Calculated properties

DFT-PBEsol gives the lithium vanadium niobium oxide Li2VNbO6 (#225) a volume of the unit cell of 440.5 Å³ and a number of formula units Z of 4. DFT-PBEsol gives InBi intermetallic (#71) a volume of the unit cell of 116.1 Å³, a number of formula units Z of 2 and a volume per atom of 29.02 Å³.